Formula	Space group	Method	Splitting of the top two valence bands [eV]
YTaRh2Sb2	Pmn2_1	r²SCAN	0.08